At the r²SCAN with the coupling to phonons level, BeCr3SiB4 (space group Imm2, no. 44) shows a r2SCAN Sommerfeld coefficient of 9.04 mJ/(mol K²).
At the r²SCAN with the coupling to phonons level, SnIn3O6 (space group R-3, no. 148) shows a r2SCAN Sommerfeld coefficient of 2.56 mJ/(mol K²).
At the r²SCAN with the coupling to phonons level, Ag3Mg (space group I4/mmm, no. 139) shows a r2SCAN Sommerfeld coefficient of 3.08 mJ/(mol K²).
According to r²SCAN with the coupling to phonons, MoV3N4 (space group P-6m2, no. 187) has a r2SCAN Sommerfeld coefficient of 5.93 mJ/(mol K²).